{"formula": "infinite-layer CuSrO2", "sg": "P4/mmm", "xc": "DFT-r2SCAN", "scattering efficiency of the most intense Raman band [×10⁻⁹ per cm per sr]": 0, "total Raman scattering efficiency [×10⁻⁹ per cm per sr]": 0}